Computed values

Crystal & Symmetry & System & Method & Remark & Result \\
\hline
samarium iodate & P2$_{1}$/c & substitutional calcium impurity at the samarium site, in equilibrium with the phases into which the crystal would decompose & r2SCAN with HSE06 band edges & - & defect formation energy of the +1 charge state for E$_{F}$ at the valence band edge 1.56 eV; defect formation energy of the 0 charge state for E$_{F}$ at the valence band edge 1.76 eV; defect formation energy of the -1 charge state for E$_{F}$ at the valence band edge 2.89 eV \\
pyrochlore Y2Ge2O7 & Fd-3m & Cl on O's site, site 48f at 0.42 0.12 0.12, in the growth that favours it most & r2SCAN with HSE06 band edges & - & defect formation energy of the +1 charge state for E$_{F}$ at the valence band edge -0.29 eV; defect formation energy of the -1 charge state for E$_{F}$ at the valence band edge 9.95 eV \\
Ti$_{2}$Ru$_{3}$As$_{2}$ & R3m & substitutional tellurium impurity at the arsenic site, site 3a at 0 0 0.74, in the growth that favours it most & r2SCAN with HSE06 band edges & further charges may be stable & defect formation energy of the +1 charge state for E$_{F}$ at the valence band edge 0.46 eV; defect formation energy of the 0 charge state for E$_{F}$ at the valence band edge 1.34 eV \\
hexagonal gallium(II) telluride & P6$_{3}$/mmc & substitutional bromine impurity at the tellurium site, in the growth that favours it most & r2SCAN+rVV10 with HSE06 band edges & - & defect formation energy of the +1 charge state for E$_{F}$ at the valence band edge 0.65 eV; defect formation energy of the 0 charge state for E$_{F}$ at the valence band edge 1.46 eV; defect formation energy of the -1 charge state for E$_{F}$ at the valence band edge 1.93 eV \\
AgPS & Pnma & substitutional selenium impurity at the sulfur site, in the growth that favours it most & r2SCAN with HSE06 band edges & - & defect formation energy of the 0 charge state for E$_{F}$ at the valence band edge 0.15 eV \\
Bi$_{3}$GaS$_{6}$ & Cmc2$_{1}$ & bismuth self-interstitial, in the growth that favours it most & r2SCAN+rVV10 with HSE06 band edges & - & defect formation energy of the +3 charge state for E$_{F}$ at the valence band edge -2.29 eV; defect formation energy of the +2 charge state for E$_{F}$ at the valence band edge -0.33 eV; defect formation energy of the +1 charge state for E$_{F}$ at the valence band edge 0.63 eV \\
dibarium trisilicate & P2$_{1}$ & substitutional arsenic impurity at the silicon site, site 2a at 0.15 0.02 0.39, in the growth that favours it most & r2SCAN with HSE06 band edges & - & defect formation energy of the +1 charge state for E$_{F}$ at the valence band edge -1.97 eV; defect formation energy of the 0 charge state for E$_{F}$ at the valence band edge 2.08 eV; defect formation energy of the -1 charge state for E$_{F}$ at the valence band edge 5.21 eV \\
LiZn(CO$_{3}$)(OH) & Pmn2$_{1}$ & lithium monovacancy, in the growth that favours it most & r2SCAN with HSE06 band edges & further charges may be stable & defect formation energy of the +1 charge state for E$_{F}$ at the valence band edge 2.20 eV; defect formation energy of the 0 charge state for E$_{F}$ at the valence band edge 1.66 eV; defect formation energy of the -1 charge state for E$_{F}$ at the valence band edge 3.57 eV \\
tetragonal LaOF & P4/nmm & La vacancy, in the growth that favours it most & r2SCAN with HSE06 band edges & - & defect formation energy of the +1 charge state for E$_{F}$ at the valence band edge 3.87 eV; defect formation energy of the 0 charge state for E$_{F}$ at the valence band edge 5.22 eV; defect formation energy of the -2 charge state for E$_{F}$ at the valence band edge 8.47 eV; defect formation energy of the -3 charge state for E$_{F}$ at the valence band edge 10.41 eV \\
Ag2ZnSnTe4 & I-4 & Sr on Ag's site, site 2c at 0 0.5 0.25, in the growth that favours it most & r2SCAN+rVV10 with HSE06 band edges & - & defect formation energy of the +1 charge state for E$_{F}$ at the valence band edge 1.11 eV; defect formation energy of the 0 charge state for E$_{F}$ at the valence band edge 1.98 eV; defect formation energy of the -1 charge state for E$_{F}$ at the valence band edge 2.96 eV \\
Bi3In5S12 & C2/m & In vacancy, site 2c at 0 0 0.5, in the growth that favours it most & r2SCAN with HSE06 band edges & further charges may be stable & defect formation energy of the +1 charge state for E$_{F}$ at the valence band edge 1.30 eV; defect formation energy of the 0 charge state for E$_{F}$ at the valence band edge 2.61 eV; defect formation energy of the -1 charge state for E$_{F}$ at the valence band edge 3.01 eV; defect formation energy of the -3 charge state for E$_{F}$ at the valence band edge 4.04 eV \\
KNdS2 & R-3m & Co on Nd's site, in the growth that favours it most & r2SCAN+rVV10 with HSE06 band edges & - & defect formation energy of the -2 charge state for E$_{F}$ at the valence band edge 5.72 eV \\